Q: What does PBEsol give for SnMoNbC [P-3m1]?
A: The cell volume (8 atoms) is 119.8 Å³.

Q: What does PBEsol give for Au4Ni [I4/mmm]?
A: The cell volume is 156.4 Å³ and the number of formula units Z is 2.